Computed values

When ZnCl2·3H2O [P-1] is calculated with r2SCAN+rVV10, the n(Cl 3p) per atom summed over filled states is 5.6 and the DOS-weighted average of E − E$_{VBM}$ over occupied Cl 3p states is -1.18 eV.